Compound & Space group & Case & Functional & Cubic forces at classical thermal displacements percent of harmonic & Four phonon percent of heat carrying phonons scattering & Tunnelling percent of conductivity \\
\hline
Hf$_{3}$Rb$_{2}$OF$_{12}$ & No. 166 & T = 600 K & r²SCAN & 22 & 16 & 55 \\